compound; space group; method; unscreened plasma energy of free electrons [eV]; least unscreened plasma energy over polarisations [eV]; lowest plasmon [eV]; plasmonic quality −ε1/ε2 at 633 nm; sunlight absorbed by an opaque piece [%]; daylight through a 10 nm film [%]
SmPtSn; Pnma; DFT-r2SCAN; 3.62; 2.95; 13.80; 0.02; 49; 36